Calculated properties

Calculations on Pd3AuBi (P21/m) with r2SCAN yield a unit cell volume of 174.1 Å³ and a number of atoms in the cell of 10.
With PBEsol, we obtain for Pt3Sn2Sb4 (Pm, #6) a unit-cell volume (Z = 2) of 418.9 Å³.
With MACE-MPA-0 (machine-learned potential), we obtain for K3SbS4 (Cmc21) a volume of the unit cell of 1001 Å³ and a number of atoms in the cell of 32.
Calculations on Mo2GaN (P63/mmc) with r2SCAN yield a unit cell volume (Z = 2) of 101.3 Å³.
With PET-MAD-S 1.6 (machine-learned potential), we obtain for CaPt2Ga2 (P4/nmm, #129) a volume of the conventional unit cell (10 atoms) of 187.7 Å³.
Calculations on TaP (I41md, #109) with WC yield a cell volume V of 124.7 Å³, a number of atoms in the cell of 8 and a volume per atom of 15.59 Å³.
Calculations on PbInBr2F (Pmmn, #59) with r²SCAN+rVV10 yield a cell volume of 286.9 Å³ and a number of atoms in the cell of 10.
Calculations on CdHgTe2 (P3m1) with r2SCAN yield a cell volume V (4 atoms) of 141.7 Å³ and a volume per atom of 35.41 Å³.
With r2SCAN, we obtain for Li2Ba2Cd15 (R-3m, #166) a conventional cell volume (hexagonal axes, Z = 3) of 1371 Å³.
With r2SCAN, we obtain for Au2AgGa (P4/mmm, #123) a unit cell volume of 68.36 Å³ and a number of formula units Z of 1.
With HSE06, we obtain for AgInS2 (Fd-3m, #227) a unit-cell volume (Z = 16) of 1277 Å³.
Calculations on C20H34N4O8Pd (P-1) with r²SCAN+rVV10 yield a cell volume (67 atoms) of 549.4 Å³.
Calculations on Sr2HfPt4Ga3 (P-4m2, #115) with r2SCAN yield a cell volume of 204.1 Å³ and a number of formula units Z of 1.
With LDA, we obtain for PbZnSe2 (Pmmn, #59) a unit cell volume (Z = 2) of 201.2 Å³.
With r²SCAN+rVV10, we obtain for SrInAs (Pnma, #62) a unit cell volume (12 atoms) of 347.3 Å³.
With r2SCAN, we obtain for Y5ZrN4 (C2/m) a conventional cell volume of 349.0 Å³, a number of atoms in the cell of 20 and a volume per atom of 17.45 Å³.